Computed values

Compound & Space group & Functional & Result \\
\hline
Mg4ZnO5 & #166 & PET-OMAD-S (machine-learned potential) & cell volume V (hexagonal axes) 283.4 Å³; number of formula units Z 3 \\
Rb2SnF2Cl4 & #12 & r²SCAN+SOC & unit cell volume (Z = 2) 482.1 Å³ \\